DFT-r2SCAN run on In2PAs (R-3m) finished: lowest optical-branch frequency at the BZ center (negative for an imaginary mode) = 33.11 cm-1, mean κ_lat (T = 300 K) = 16.82 W/(m K), average κ_L at 300 K (isotopically pure) = 16.86 W/(m K)
DFT-r2SCAN run on intermetallic Mg3Pt5 (Cmmm) finished: bare conduction-electron plasma energy E_p = 5.07 eV, minimum Drude plasma frequency over polarization directions = 4.81 eV, lowest plasmon energy ħω_pl = 19.32 eV, plasmonic FOM (−Re ε/Im ε) at 633 nm = 0.29, fraction of incident sunlight absorbed by an opaque specimen = 34 %, T_vis of a 10 nm film = 23 %
r²SCAN+rVV10 run on lanthanum nickel oxide (La2NiO2) (I4/mmm) (remark: doubtful: the cell's symmetry or starting geometry may have kept it from a lower structure) finished: magnetic moment = 0.21 μB/atom
PET-MAD-S 1.6 (machine-learned potential) run on intermetallic Y3CuAl5 (P-62m) finished: bulk modulus B_0 = 72 GPa
HSE12s run on intermetallic CaHf2Ir2 (Fmmm) finished: theoretical electronic band gap = 0.00 eV
DFT-r2SCAN run on intermetallic PdPtZn2 (P4/mmm) finished: imaginary part of the interband dielectric function at 3 eV = 9.2, imaginary part of the interband dielectric function at 5 eV = 6.8
r²SCAN+rVV10 run on BaAg2SnAs (I4mm) finished: per-atom electron population of the occupied Sn(5p) states = 3.3, Sn 5p-band center vs. E_F (occupied states) = -2.62 eV, per-atom electron population of the occupied As(4s) states = 1.8, As 4s-band center vs. E_F (occupied states) = -11.00 eV, per-atom electron population of the occupied As(4p) states = 4.2, As 4p-band center vs. E_F (occupied states) = -3.00 eV
revPBE+D3 run on NaOsO3 (Pnma) finished: ΔH_f = -1.21 eV atom⁻¹
r²SCAN + SOC run on Bi2SrB4O10 (P-1) finished: SOC-induced valence-band spin splitting = 0.00 meV, valence-band linear Rashba/Dresselhaus spin-splitting coefficient = 0.00 eV Å, conduction-band spin splitting = 0.00 meV, coefficient α of the linear-in-k spin splitting in the conduction band = 0.00 eV Å
DFT-r2SCAN run on bismuth scandium selenide (BiScSe3) (P2_1/m) finished: volume = 28.3 Å³/atom
r²SCAN+U run on Fe13O15 (P-1) finished: energy above hull (E_hull) = 51 meV/atom, D_calc = 5.43 g/cm3
r²SCAN shifted to the HSE06 gap run on Na3SnSiO7B (P2_1/m) finished: real part of the refractive index for E ∥ b at 589 nm = 1.60, principal refractive index at 589 nm (axis close to the bc-plane normal) = 1.61, refractive index (589 nm, 5° from c) = 1.65
rev-vdW-DF2 run on CoSb2-type iridium pernitride, -2.4% uniaxial strain along [010] finished: theoretical electronic band gap = 0.38 eV
r²SCAN+rVV10 run on HgRbBrCl2 (Cmcm) finished: electric field gradient (EFG) V_zz at rubidium nuclei = 2.64 ×10²¹ V/m², (V_xx − V_yy)/V_zz at the Rb site = 0.37, Rb quadrupolar coupling constant C_Q (absolute value) = 8.52 MHz, highest Rb NQR frequency = 4.35 MHz, electric field gradient (EFG) V_zz at bromine nuclei = -19.4 ×10²¹ V/m², (V_xx − V_yy)/V_zz at the Br site = 0.02
DFT-PBEsol run on potassium lithium scandium bromide (K2LiScBr6) (I4/m), -0.75% biaxial strain in the (001) plane finished: E_strain = 0.467 meV/atom, mean in-plane stress σ_∥ (positive = tensile) = -0.262 GPa
r²SCAN+U run on calcium cobalt oxide (Ca5CoO6) (C2/m) finished: Bader volume averaged over Ca sites = 11.3 Å^3, Bader volume averaged over Co sites = 10.9 Å^3, Bader volume averaged over O sites = 14.8 Å^3